Simulation summary

- Co6NbTa (Pmm2): DFT-PBEsol compression modulus 226 GPa
- Cu12GaGe3 (P4/mmm): DFT (r2SCAN) optical dielectric constant (real part, 633 nm) -19, imaginary relative permittivity (2nk) at 633 nm 6.5
- NbO3Sr (Imma): DFT (r2SCAN) ρλ along the worst axis 14.9 ×10⁻¹⁶ Ω m²
- As2Ga2O7Sr (R32): DFT (r2SCAN) band gap Eg neglecting spin-orbit coupling (r2SCAN) 4.50 eV
- Cu2InO4Sc (P-3m1): DFT (r2SCAN) electron Fröhlich coupling constant 1.02, polaron binding energy for electrons 65 meV, polaron-renormalized electron effective mass 0.64 mₑ, hole Fröhlich coupling constant 3.03, polaronic binding energy of a hole 200 meV
- Bi2Mg6NP (Fm-3m), (110) facet, 2 Mg termination above Mg2Bi2PN: DFT (r2SCAN) outward relaxation of surface Mg atoms relative to the slab center -0.42 Å
- Au(111) [Fm-3m] on ZnAs2(100) [P2_1/c]: r2SCAN+rVV10 (remark: this method failed a lab check: work of separation) interfacial work of separation 1.15 J/m²
- Al2GeMn3 (C2/m): DFT (r2SCAN) maximum local moment m_max 3.23 μ_B, spontaneous magnetization 0.00 T, absolute value of the spin polarization at EF 0.00 %, energy of the lowest non-ferromagnetic order relative to the ferromagnetic state -76 meV per magnetic atom
- O12SeY6 (R-3): DFT (r2SCAN) largest ωLO among the polar modes 664 1/cm
- MgO4Zn3 (P-4m2), (001) in-plane biaxial strain of +1%: DFT (r2SCAN) energy relative to the unstrained structure 0.580 meV atom⁻¹, direction-averaged in-plane stress σip (positive for tension) 1.174 GPa
- α-zinc sulfate, (100) facet, a half-occupied layer of Zn termination above 3 O, from the bulk band edges: DFT (r2SCAN) surface electron affinity 2.65 eV
- YAu on Ge(001): r2SCAN with HSE06 band edges (remark: this method failed its lab check) n-type SBH 0.34 eV, p-type SBH 0.31 eV
- LiAl(SeO4)2 (P-4): DFT (r2SCAN) magnetic moment 0.00 μB per atom
- lithium indium tungstate (LiInW2O8) (C2/c): DFT (r2SCAN) C11 168 GPa, C12 57.6 GPa, C13 70.0 GPa, C22 141 GPa, C23 69.4 GPa, C33 232 GPa
- Ag8Ga4Sr (P-1), copper replacing silver (Cu_{Ag}) (10-fold site), 1 out of 16: DFT (r2SCAN) lattice constant a 5.280 Å, b-axis lattice constant 7.143 Å, unit-cell parameter c 7.143 Å, doped-site bond distance d_avg, averaged over the 10 nearest neighbours 2.777 Å, relative change in volume per atom -1.395 %
- Cd2Cu2GeSi (P-6m2): PBEsol+SOC density of states within about 0.2 eV of the Fermi energy 0.386 states/eV per atom
- Ga5SiTe4 (I4/m): hybrid DFT (HSE06) volume per atom 26.0 Å³ per atom
- GaPt2SnSr (P2_1/m): DFT (r2SCAN) Ga quadrupolar coupling magnitude 14.1 MHz, highest zero-field quadrupole resonance frequency of the Ga nuclei 7.06 MHz, principal EFG component Vzz at the Sn site 4.61 ×10²¹ V/m², asymmetry parameter of the electric field gradient at Sn 0.20
- triiron tetraselenide (Fe3Se4) (P-1): DFT (r2SCAN) magnetic moment 0.53 μB per atom [measured: Fe3Se4 (ordered NiAs type, C2/m): saturation moment per atom = 0.0986 μB]
- Cl6CrMnTl (P312): r2SCAN+U+rVV10 spontaneous magnetization 0.38 T
- GeTe(111) [Fm-3m]/As2Te3(001) [C2/m]: r2SCAN+rVV10 with HSE06 band edges valence band offset ΔEv (positive if lower in As2Te3) 0.894 eV, conduction band offset ΔEc (positive if lower in As2Te3) 0.510 eV
- Ba3CrN4 (Pnma): DFT (r2SCAN) compression modulus 77 GPa
- Cu2GeF6 (P42/mnm): DFT (r2SCAN) CIELAB lightness L* 33, redness (a*) 0.00, CIELAB b* 2, C*ab 2
- C6H7ClINO4 (P-1): r2SCAN+rVV10 2p orbital population per C atom (occupied states) 2.8, centre of gravity of the occupied C 2p states with respect to the top of the valence band -4.75 eV, 1s orbital population per H atom (occupied states) 0.6, centre of gravity of the occupied H 1s states with respect to the top of the valence band -6.86 eV, 2p orbital population per O atom (occupied states) 4.7, centre of gravity of the occupied O 2p states with respect to the top of the valence band -4.17 eV
- Pd2NiAl (Fmmm): DFT (r2SCAN) theoretical Eg 0.00 eV
- MoPt2Ti (P4/mmm): DFT (r2SCAN) Fermi-level DOS projected onto Ti 3d orbitals (per eV per Ti atom) 0.48, Fermi-level DOS projected onto Mo 4d orbitals (per eV per Mo atom) 0.94, Fermi-level DOS projected onto Pt 5d orbitals (per eV per Pt atom) 0.20
- AgGaPt2 (P4/mmm): DFT (LDA) theoretical Eg 0.00 eV
- MgHfGa (P63/mmc): DFT (r2SCAN) principal EFG component Vzz at the Mg site 1.40 ×10²¹ V/m², asymmetry parameter of the electric field gradient at Mg 0.00, Mg quadrupolar coupling magnitude 6.76 MHz, highest zero-field quadrupole resonance frequency of the Mg nuclei 2.03 MHz, principal EFG component Vzz at the Hf site -32.4 ×10²¹ V/m², asymmetry parameter of the electric field gradient at Hf 0.00
- BiSe2 (C2/m): hybrid DFT (HSE06) theoretical monolayer energy gap 1.80 eV
- Ag2CoSnS4 (I-42m): DFT-PBEsol (remark: not the ground state; without LO-TO splitting) highest optical phonon frequency at Γ 315 1/cm
- CuMgO2 (I4_1/amd): r2SCAN shifted to the HSE06 gap RI (long-wavelength limit) 1.96, clamped-ion dielectric permittivity ε(∞) 3.84, refractive index at a wavelength of 589 nm 2.02, long-wavelength birefringence 0.199, birefringence (λ = 589 nm) 0.233, constringence 22
- C9Ca2La2Mg (Pn-3m): hybrid DFT (HSE06) theoretical Eg 1.43 eV